Computed values

r2SCAN+rVV10, against HSE06's band edges run on CuCd2GaSe4 (space group I-42m), H interstitial defect (H_i) finished: deepest defect level measured from the nearest band edge = 0.16 eV, donor energy level below the bottom of the conduction band = 0.16 eV, acceptor ionization energy = 1.20 eV, formation energy of H_i⁺ at the VBM = 0.76 eV
r2SCAN+rVV10, against HSE06's band edges run on Sb2SiTe4 (space group R-3m), N interstitial defect (N_i) finished: deepest defect level measured from the nearest band edge = 0.17 eV